According to optB88-vdW, orthorhombic Ca$_2$Al$_3$Ga$_5$ (space group No. 21) (remark: doubtful: it includes the strain energy of another functional's geometry) has an energy relative to the composition-weighted average of CaAl$_4$ and CaGa$_4$ in their I4/mmm forms of -43.35 meV/atom.